half-Heusler ScAuPb; DFT-r2SCAN; relative energy of the ZrBeSi-type structure: 151 meV atom⁻¹